{"formula": "Cu4NiS4", "sg": "I4/m", "xc": "r2SCAN meta-GGA", "total magnetic moment per atom [Bohr magnetons per atom]": 0.00}